DFT results

Task: estimate the PET-OMAD-S (machine-learned potential) result for RuAl intermetallic [R-3m].
Answer: unit cell volume (hexagonal axes) 78.92 Å³, number of formula units Z 3 and volume per atom 13.15 Å³

Task: estimate the GGA-PBEsol result for Co3Cu4Pt intermetallic [P3m1].
Answer: unit cell volume (Z = 1) 93.50 Å³

Task: estimate the GGA-PBEsol result for BeHgZnS3 [Imm2].
Answer: unit cell volume 229.8 Å³, number of atoms in the cell 12 and volume per atom 19.15 Å³

Task: estimate the GGA-PBEsol result for Ge3C [P63mc].
Answer: unit cell volume 136.8 Å³ and number of atoms in the cell 8

Task: estimate the r²SCAN result for Zr3FeAu intermetallic [Fmmm].
Answer: unit cell volume (Z = 8) 791.6 Å³

Q: What does MACE-MPA-0 (machine-learned potential) give for AgAlTe2 [I-42d]?
A: The cell volume V (16 atoms) is 506.9 Å³.

Q: What does r²SCAN give for silver gallium selenide (AgGaSe2) [P42/m]?
A: The volume of the unit cell (8 atoms) is 249.7 Å³.

Task: estimate the rev-vdW-DF2 result for titanium tin telluride (TiSnTe4) [P2/m].
Answer: volume of the unit cell 179.0 Å³ and number of formula units Z 1

Task: estimate the revPBE result for GaScN2 [C2/m].
Answer: cell volume V 174.9 Å³, number of formula units Z 4 and volume per atom 10.93 Å³

Task: estimate the GGA-PBEsol result for SnHgS2 [P-3m1].
Answer: cell volume V (4 atoms) 100.6 Å³

Task: estimate the r²SCAN result for LaMg3Ag4 intermetallic [R-3m].
Answer: volume of the unit cell (hexagonal axes, Z = 3) 513.8 Å³

Task: estimate the r²SCAN result for Hf2Zr3In3 intermetallic [P63/mcm].
Answer: volume of the conventional unit cell (Z = 2) 363.8 Å³

Q: What does HSE12 give for NaHS [P21/m]?
A: The cell volume V is 103.3 Å³, the number of atoms in the cell is 6 and the volume per atom is 17.21 Å³.

Task: estimate the GGA-PBEsol result for palladium ruthenium nickel germanide (Pd2RuNiGe2) [P-6m2].
Answer: conventional cell volume 81.97 Å³ and number of atoms in the cell 6

Task: estimate the GGA-PBEsol result for HgCs2Po2 [C2/m].
Answer: cell volume (10 atoms) 512.6 Å³

Task: estimate the Stillinger-Weber (force field) result for Zn4SSe2Te [Pm].
Answer: cell volume V 188.7 Å³ and number of formula units Z 1

Q: What does GGA-PBEsol give for Pb2MgZnTe4 [Pmmm]?
A: The unit-cell volume is 234.5 Å³, the number of formula units Z is 1 and the volume per atom is 29.32 Å³.

Task: estimate the r²SCAN result for LaNiGa intermetallic [Pnma].
Answer: cell volume V (Z = 4) 235.0 Å³

Q: What does r²SCAN give for zirconium tantalum boride (Zr4TaB2) [I4/mcm]?
A: The unit cell volume (28 atoms) is 509.6 Å³.

Q: What does r2SCAN+U give for cobalt iron oxide (CoFe5O8) [C2/m]?
A: The unit cell volume is 298.5 Å³, the number of formula units Z is 2 and the volume per atom is 10.66 Å³.

Q: What does r²SCAN give for scandium hafnium titanium nitride (ScHf2Ti3N6) [C2/m]?
A: The cell volume V is 252.2 Å³ and the number of atoms in the cell is 24.

Task: estimate the LDA result for MoAu2Cu [P4mm].
Answer: cell volume V 59.21 Å³, number of formula units Z 1 and volume per atom 14.80 Å³

Q: What does r²SCAN give for B2S3 [Cmc21]?
A: The volume of the conventional unit cell (Z = 4) is 287.3 Å³.

Q: What does GGA-PBEsol give for Ba2SH2 [P-3m1]?
A: The unit-cell volume (5 atoms) is 124.7 Å³.

Task: estimate the r²SCAN result for IrSr3C3P2N [Pm].
Answer: cell volume V 433.8 Å³ and number of formula units Z 2

Q: What does GGA-PBEsol give for PtSe [P42/m]?
A: The cell volume (Z = 8) is 311.3 Å³.

Task: estimate the GGA-PBEsol result for Au5Cu [P-62m].
Answer: conventional cell volume 97.24 Å³ and number of atoms in the cell 6

Task: estimate the r²SCAN result for Pd4Be7Si [P-3m1].
Answer: unit cell volume (12 atoms) 124.3 Å³

Q: What does HSE06 give for LaGd7Ni8O16 [P-1]?
A: The conventional cell volume is 522.9 Å³ and the number of formula units Z is 1.

Task: estimate the r2SCAN+rVV10 result for NbS2ICl [P-1].
Answer: volume of the unit cell 251.7 Å³ and number of formula units Z 2

Task: estimate the revTPSS result for Al5InP2As4 [P3m1].
Answer: cell volume (Z = 1) 275.8 Å³ and volume per atom 22.99 Å³

Q: What does PET-OMat-S (machine-learned potential) give for Ni2Ag5 intermetallic [C2/m]?
A: The conventional cell volume is 219.8 Å³, the number of atoms in the cell is 14 and the volume per atom is 15.70 Å³.